{"compound": "WTeSe", "space_group": "No. 194", "system": "substitutionally disordered alloy", "method": "r²SCAN+rVV10", "average W–Te nearest-neighbor distance [Å]": 2.72, "average W–Se nearest-neighbor distance [Å]": 2.54}
{"compound": "Co21Ge1.5W0.5B6", "space_group": "Fm-3m", "system": "random alloy", "method": "r2SCAN meta-GGA", "average Co–Ge nearest-neighbor distance [Å]": 2.34, "average Co–W nearest-neighbor distance [Å]": 2.39}